Simulation summary

Compound; Symmetry; Method; Result
X1-gadolinium orthosilicate (Gd2SiO5); -; DFT-r2SCAN; "isochoric heat capacity CV at T = 50 K 27.2 J/(mol K); isochoric heat capacity CV at T = 100 K 66.4 J/(mol K); isochoric heat capacity CV at T = 200 K 118.4 J/(mol K); isochoric heat capacity CV at T = 298 K 146.4 J/(mol K); isochoric heat capacity CV at T = 600 K 180.8 J/(mol K); isochoric heat capacity CV at T = 1000 K 192.0 J/(mol K)"
ordered W0.5Mo0.5GeSi; No. 38; PBEsol+DMFT; electronic specific heat coefficient Cel/T 0.702 mJ/(mol K²)